Calculated properties

tetragonal RhPt₆Ag intermetallic in P4/mmm, #123 by r²SCAN+SOC -> spin-only magnetisation 0.29 T
cubic TiCrIrAl intermetallic in F-43m, #216 by r²SCAN+SOC -> spin-only magnetisation 0.41 T
tetragonal CoIr₃ intermetallic in I4/mmm, #139 by r²SCAN+SOC -> spin-only magnetisation 0.56 T
CaTi2S4 in C2/m by r²SCAN+SOC -> spin-only magnetisation 0.16 T
rhombohedral Ce₂Co₁₅Ga₂ intermetallic in R-3m, #166 by r²SCAN+SOC -> spin-only magnetisation 1.05 T
CoNi2Cu2 in P-3m1 by r²SCAN+SOC -> spin-only magnetisation 0.68 T
monoclinic FeNi₅ intermetallic in C2/m, #12 by r²SCAN+SOC -> spin-only magnetisation 1.16 T
LaFeSiN in P4/nmm by r²SCAN+SOC -> spin-only magnetisation 0.36 T
tetragonal MoFeNi₂ intermetallic in I-4m2, #119 by r²SCAN+SOC -> spin-only magnetisation 0.26 T
tetragonal manganese vanadium oxide (Mn₂VO₆) in P4₂/mnm, #136 by r²SCAN+SOC -> spin-only magnetisation 0.95 T
C36 Laves phase TiCo₂ by r²SCAN+SOC -> spin-only magnetisation 0.62 T
tetragonal VNi₁₅In₄ intermetallic in P4/mmm, #123 by r²SCAN+SOC -> spin-only magnetisation 0.13 T
tetragonal Fe₃Ni intermetallic in P4/mmm, #123 by r²SCAN+SOC -> spin-only magnetisation 2.34 T
orthorhombic FePd₁₄Zn intermetallic in Amm2, #38 by r²SCAN+SOC -> spin-only magnetisation 0.37 T
tetragonal CrFeNi₆ intermetallic in P4/mmm, #123 by r²SCAN+SOC -> spin-only magnetisation 1.29 T
tetragonal Co₂Rh₉Zn intermetallic in P4/mmm, #123 by r²SCAN+SOC -> spin-only magnetisation 0.58 T
cubic chromium cobalt nitride (Cr₃Co₂N) in P4₁32, #213 by r²SCAN+SOC -> spin-only magnetisation 0.92 T
tetragonal ordered MnCoNiIn₀.₅Ga₀.₅ in P-4m2, #115 by r²SCAN+SOC -> spin-only magnetisation 1.18 T
orthorhombic magnesium chromium oxide (MgCr₂O₆) in Amm2, #38 by r²SCAN+SOC -> spin-only magnetisation 0.18 T
orthorhombic V₆MnRu₅ intermetallic in Immm, #71 by r²SCAN+SOC -> spin-only magnetisation 0.27 T
rhombohedral manganese cobalt germanide (Mn₄Co₁₁Ge₅) in R-3m, #166 by r²SCAN+SOC -> spin-only magnetisation 1.32 T
orthorhombic La₂Co₅Ga₄ intermetallic in Fmmm, #69 by r²SCAN+SOC -> spin-only magnetisation 0.22 T
hexagonal zinc vanadium oxide (Zn₂V₃O₈) in P6₃mc, #186 by r²SCAN+SOC -> spin-only magnetisation 0.26 T
trigonal CsV(SO₄)₂ in P-3, #147 by r²SCAN+SOC -> spin-only magnetisation 0.13 T
hexagonal tungsten nickel silicide (W₂Ni₃Si) in P6₃/mmc, #194 by r²SCAN+SOC -> spin-only magnetisation 0.25 T
Fe6Al2B in Fm-3m by r²SCAN+SOC -> spin-only magnetisation 1.59 T
monoclinic copper manganese bromide (Cu₂MnBr₆) in C2/c, #15 by r²SCAN+SOC -> spin-only magnetisation 0.15 T
orthorhombic YCo₂Al intermetallic in Pmma, #51 by r²SCAN+SOC -> spin-only magnetisation 0.56 T
orthorhombic Fe₃Rh₄Al intermetallic in Pmmm, #47 by r²SCAN+SOC -> spin-only magnetisation 1.44 T
tetragonal Ni₉Pt₂Cu intermetallic in P4/mmm, #123 by r²SCAN+SOC -> spin-only magnetisation 0.63 T
triclinic C₂₈H₃₂Cl₂MnN₈O₂ in P-1, #2 by r²SCAN+SOC -> spin-only magnetisation 0.08 T
AgMnF4 in P21/c by r²SCAN+SOC -> spin-only magnetisation 0.60 T